DFT results

Calculations on Ag2CdSnSe3S (Cm) with r²SCAN+rVV10 shifted to the HSE06 gap yield a refractive index for 589 nm light polarised at an angle of 4° to the a-axis of 2.79, a refractive index n along [010] at λ = 589 nm of 2.86 and a 589 nm index of refraction with vibration direction nearly normal to (001) of 3.05.